Computed values

- ScHf2TaC4 in P2/m: DFT (r2SCAN) energy above hull 22 meV/atom, cohesive energy 7.83 eV/atom, states at Fermi level 0.13 per eV per atom, unenhanced Sommerfeld coefficient 2.40 mJ/(mol K²), density 10.86 g/cm³, formation energy with spin-orbit coupling -0.935 eV/atom
- KCdAs in P4/nmm: r2SCAN+rVV10 isochoric heat capacity (50 K) 34.8 J/(mol K), isochoric heat capacity (100 K) 59.4 J/(mol K), isochoric heat capacity (200 K) 70.5 J/(mol K), isochoric heat capacity (298 K) 72.9 J/(mol K), isochoric heat capacity (600 K) 74.4 J/(mol K), isochoric heat capacity (1000 K) 74.7 J/(mol K)
- Sc6Al2N in Fm-3m: DFT (r2SCAN) energy above hull 50 meV/atom, cohesive energy 4.76 eV/atom, states at Fermi level 0.90 per eV per atom, unenhanced Sommerfeld coefficient 19.17 mJ/(mol K²), density 3.22 g/cm³
- Li5Pd4Pt in P-6m2: r2SCAN, harmonic, at constant volume harmonic heat capacity at 298 K by r2SCAN 220 J/(mol K)